r2SCAN+U run on SrCo(CO3)2 [P-1, triclinic] finished: me* at 2° from a = 18 m_0
DFT (r2SCAN) run on YbHCl [P4/nmm, tetragonal] finished: me* in the ab plane = 0.48 m_0, electron effective mass along c = 1.1 m_0
DFT (r2SCAN) run on ordered Cs1.5K0.5HgH4 [P-3m1, trigonal] finished: me* in the ab plane = 0.33 m_0, electron effective mass along c = 1.6 m_0
r2SCAN+U run on MgCoAs2O7 [P21/c, monoclinic] finished: effective mass of electrons at an angle of 8° to the normal of the ab plane = 0.41 m_0, me* at 8° from a = 0.44 m_0, electron m* (∥ b) = 0.53 m_0
r2SCAN+rVV10 run on K2Cu2ThSe4 [C2/m] finished: electron effective mass along c = 0.56 m_0, electron m* (∥ b) = 0.56 m_0, electron effective mass m* parallel to the reciprocal axis a* = 6.1 m_0
r2SCAN+rVV10 run on InSb2S4Cl [C2/m, monoclinic] finished: electron m* (∥ b) = 0.19 m_0, me* at 4° from a = 0.96 m_0, effective mass of electrons at an angle of 4° to the normal of the ab plane = 2.2 m_0
DFT (r2SCAN) run on Gd2Ti4O11 [C2/c, monoclinic] finished: electron effective mass me* at 4° from c = 6.7 m_0, electron m* (∥ b) = 7.5 m_0, effective mass of electrons at an angle of 4° to the normal of the (100) plane = 24 m_0
r2SCAN+U run on CsMnPO3F3 [P21, monoclinic] finished: electron effective mass along c = 10 m_0
r2SCAN+rVV10 run on C2H12Br4HgN2O [P21/m, monoclinic] finished: electron m* (∥ b) = 0.60 m_0, effective mass of electrons at an angle of 4° to the normal of the (100) plane = 0.69 m_0, electron effective mass me* at 4° from c = 1.0 m_0
DFT (r2SCAN) run on CsIn(CO3)2 [R-3, rhombohedral] finished: me* in the ab plane = 0.62 m_0, electron effective mass along c = 6.9 m_0
DFT (r2SCAN) run on Cu4NiSi2S7 [P1] finished: effective mass of electrons at an angle of 33° to the normal of the ab plane = 2.6 m_0, effective mass of electrons (18° from the normal to the a–c plane) = 18 m_0, effective mass of electrons at an angle of 32° to the normal of the (100) plane = 41 m_0
r2SCAN+U+rVV10 run on Ti2Te2O5F5 [P21/m] finished: effective mass of electrons at an angle of 6° to the normal of the (100) plane = 8.0 m_0, electron effective mass me* at 6° from c = 21 m_0, electron m* (∥ b) = 24 m_0
DFT (r2SCAN) run on Ba3Ga3NbSi2O14 [P321] finished: me* in the ab plane = 6.2 m_0, electron effective mass along c = 0.58 m_0
r2SCAN+rVV10 run on thulium nitrate (Tm(NO3)3) [P21/c, monoclinic] finished: electron m* (∥ b) = 2.6 m_0, electron effective mass along c = 3.2 m_0, electron effective mass m* parallel to the reciprocal axis a* = 35 m_0
DFT (r2SCAN) run on NaH2AsO4·H2O [P212121] finished: electron effective mass along the a axis = 0.51 m_0, electron effective mass along c = 0.52 m_0, electron m* (∥ b) = 0.56 m_0
r2SCAN+rVV10 run on CsMg2Hg2As3 [P-4m2, tetragonal] finished: me* in the ab plane = 0.10 m_0, electron effective mass along c = 0.15 m_0
r2SCAN+rVV10 run on In2SiS3 [P-1, triclinic] finished: effective electron mass at 7° to the [11−1] direction = 0.33 m_0, effective electron mass at 16° to the [1−10] direction = 0.50 m_0, effective electron mass at 8° to the [111] direction = 1.3 m_0
r2SCAN+rVV10 run on Ba3EuI8 [I4/mmm, tetragonal] finished: me* in the ab plane = 0.54 m_0, electron effective mass along c = 0.57 m_0
DFT (r2SCAN) run on Sc3RhO6 [R-3, rhombohedral] finished: me* in the ab plane = 3.4 m_0, electron effective mass along c = 3.2 m_0
DFT (r2SCAN) run on P2Te2O9 [Cc, monoclinic] finished: me* at 24° from a = 3.5 m_0, electron m* (∥ b) = 5.3 m_0, effective electron mass at 6° to the [101] direction = 6.0 m_0
DFT (r2SCAN) run on BaY(PO4)2 [C2/m, monoclinic] finished: electron effective mass along [101] = 0.69 m_0, electron m* (∥ b) = 9.8 m_0, effective electron mass at 12° to the [10−1] direction = 12 m_0
DFT (r2SCAN) run on LAMOX (La2Mo2O9) [P1, triclinic] finished: electron effective mass along [10−1] = 16 m_0, effective mass of electrons (21° from the normal to the a–c plane) = 24 m_0, effective electron mass at 14° to the [1−11] direction = 49 m_0
r2SCAN+U run on Ra2LaMoO6 [C2/m, monoclinic] finished: electron m* (∥ b) = 0.71 m_0, electron effective mass along the a axis = 0.72 m_0, electron effective mass perpendicular to the ab plane = 13 m_0
r2SCAN+rVV10 run on SbH3SO4F6 [P-1, triclinic] finished: me* at 8° from a = 0.97 m_0, me* at 5° from b = 1.0 m_0, effective mass of electrons at an angle of 9° to the normal of the ab plane = 1.2 m_0
DFT (r2SCAN) run on AsP2BrO8 [C2/m, monoclinic] finished: effective electron mass at 4° to the [101] direction = 0.31 m_0, electron m* (∥ b) = 0.56 m_0, electron effective mass along [10−1] = 15 m_0
DFT (r2SCAN) run on ordered CuIn0.5Ga0.5O2 [P-3m1, trigonal] finished: me* in the ab plane = 0.49 m_0, electron effective mass along c = 0.49 m_0
DFT (r2SCAN) run on sodium cadmium phosphate (NaCdPO4) [Pnma, orthorhombic] finished: electron m* (∥ b) = 0.42 m_0, electron effective mass along the a axis = 0.43 m_0, electron effective mass along c = 0.52 m_0
r2SCAN+rVV10 run on Rb6Au2BrCl3 [C2/m] finished: electron m* (∥ b) = 0.62 m_0, effective mass of electrons at an angle of 4° to the normal of the ab plane = 0.67 m_0, me* at 4° from a = 0.99 m_0
r2SCAN+rVV10 run on CsCaGaS3 [Cmcm, orthorhombic] finished: electron effective mass along the a axis = 0.22 m_0, electron effective mass along c = 0.62 m_0, electron m* (∥ b) = 1.5 m_0
r2SCAN+rVV10 run on C14H24N6O12S2Zn [P-1] finished: effective mass of electrons at an angle of 9° to the normal of the (100) plane = 8.6 m_0, me* at 14° from b = 11 m_0, effective mass of electrons at an angle of 15° to the normal of the ab plane = 49 m_0
DFT (r2SCAN) run on CeNCl [P4/nmm, tetragonal] finished: me* in the ab plane = 15 m_0
r2SCAN+rVV10 run on K5PdO2I [P4/mmm, tetragonal] finished: me* in the ab plane = 0.80 m_0, electron effective mass along c = 1.6 m_0